Calculated properties

When VP2O6 in C2/c, monoclinic is calculated with r2SCAN+U, the electron m* (∥ c) is 0.43 m_e, the electron effective mass m_e* along the b direction is 0.60 m_e and the electron effective mass perpendicular to the bc plane is 0.66 m_e.

When C6H6CaCl2N2O in Pc is calculated with r2SCAN+rVV10, the m_e* (2° from c*) is 1.6 m_e, the electron effective mass in a direction tilted 2 degrees from the a axis is 3.3 m_e and the electron effective mass m_e* along the b direction is 12 m_e.

We ran r2SCAN+rVV10 on Na3Bi2VSe6 in C2/m, monoclinic and found that its electron effective mass in a direction tilted 3 degrees from the a axis is 1.1 m_e, its electron effective mass m_e* along the b direction is 3.2 m_e and its m_e* (3° from c*) is 5.2 m_e.

When Sr2EuBiO6 in R-3, rhombohedral is calculated with r2SCAN meta-GGA, the electron eff. mass (ab plane) is 5.1 m_e and the electron m* (∥ c) is 3.8 m_e.

When KGd(CO3)F2 in Fddd is calculated with r2SCAN meta-GGA, the electron m* (∥ c) is 11 m_e and the electron effective mass m_e* along the b direction is 42 m_e.

We ran r2SCAN meta-GGA on Li4RuH6 in R-3c and found that its electron eff. mass (ab plane) is 0.75 m_e and its electron m* (∥ c) is 0.77 m_e.

We ran r2SCAN+U on La5Mo2O12 in P1, triclinic and found that its effective electron mass along a direction 4° from [010] is 4.4 m_e and its m_e* (22° from c*) is 47 m_e.

We ran r2SCAN+U on MgMnInO4 in P4_122, tetragonal and found that its electron eff. mass (ab plane) is 2.6 m_e and its electron m* (∥ c) is 19 m_e.